DFT results

When TiP2Se3S3 (R3) is calculated with r2SCAN, the unit-cell volume (hexagonal axes, Z = 3) is 690.1 Å³.
We ran r2SCAN on PbSe (P6₃/mmc) and found that its unit cell volume is 119.5 Å³ and its number of formula units Z is 2.
When double perovskite BiNaCs₂Cl₆ is calculated with r2SCAN0, the volume of the unit cell (Z = 4) is 1281 Å³ and the volume per atom is 32.03 Å³.
We ran r2SCAN on Ba2GaO3 (P-1) and found that its unit cell volume is 908.2 Å³ and its number of atoms in the cell is 48.
When SrCaSi (Pnma) is calculated with LAK, the unit cell volume (12 atoms) is 363.2 Å³ and the volume per atom is 30.27 Å³.
We ran r2SCAN on ZrAlMgN₃ (R3m) and found that its volume of the unit cell (hexagonal axes, Z = 3) is 203.2 Å³ and its volume per atom is 11.29 Å³.
When Cu₃Si₃B₂ (P1) is calculated with r2SCAN, the conventional cell volume (48 atoms) is 644.2 Å³.
We ran MS1 on ordered Hg₀.₂₅Cd₀.₇₅Te (I4̄2m) and found that its unit-cell volume is 559.4 Å³ and its number of atoms in the cell is 16.
When GaInO₃ (R3̄) is calculated with PBEsol+D3(BJ), the unit cell volume (hexagonal axes, Z = 6) is 333.6 Å³.
We ran r2SCAN on In₂Ag₃O₄ (P3̄m1) and found that its unit cell volume (Z = 1) is 136.8 Å³.
We ran PET-MAD-S 1.6+D3(BJ) (machine-learned potential) on Al₃GaN₄ (R3m) and found that its cell volume V (hexagonal axes) is 253.7 Å³ and its number of formula units Z is 3.
We ran BEEF-vdW on Mo₃Nb₆ZrHf₂ (Cmmm) and found that its cell volume is 445.4 Å³ and its number of atoms in the cell is 24.
We ran LDA on akimotoite (MgSiO₃) (R3̄) and found that its conventional cell volume (hexagonal axes, Z = 6) is 256.0 Å³.
When Cr3Ir (Pm-3n) is calculated with revPBE, the volume of the conventional unit cell (Z = 2) is 103.8 Å³.
We ran MACE-MPA-0 (machine-learned potential) on BiCu₄Ag₄Sb₃ (P4̄3m) and found that its cell volume V is 246.7 Å³, its number of formula units Z is 1 and its volume per atom is 20.55 Å³.
When InMn₄BaO₇ (F4̄3m) is calculated with MACE-MPA-0 (machine-learned potential), the unit cell volume (Z = 4) is 789.6 Å³ and the volume per atom is 15.18 Å³.
When V2CuAl (P4/mmm) is calculated with revTPSS, the volume of the conventional unit cell is 51.71 Å³ and the number of formula units Z is 1.
When Au₂CaSrF₈ (I422) is calculated with r2SCAN, the cell volume V is 360.1 Å³, the number of formula units Z is 2 and the volume per atom is 15.00 Å³.
We ran PET-OMat-S (machine-learned potential) on Mn₄HfSc (F4̄3m) and found that its cell volume is 335.8 Å³ and its number of formula units Z is 4.
We ran r2SCAN on Pd₃Th (Pm3̄m) and found that its unit cell volume is 73.96 Å³ and its number of atoms in the cell is 4.
When TcGaLaO₅ (Pbam) is calculated with r2SCAN, the unit cell volume is 399.0 Å³ and the number of atoms in the cell is 32.
We ran r2SCAN on Ni₂SrSi₂ (I4/mmm) and found that its unit-cell volume is 167.7 Å³, its number of atoms in the cell is 10 and its volume per atom is 16.77 Å³.
We ran r2SCAN on LiCmP₄O₁₂ (C2/c) and found that its conventional cell volume is 913.7 Å³, its number of atoms in the cell is 72 and its volume per atom is 12.69 Å³.
When SnPbBa₂O₆ (P4/mmm) is calculated with SevenNet-l3i5 (machine-learned potential), the cell volume (10 atoms) is 156.4 Å³.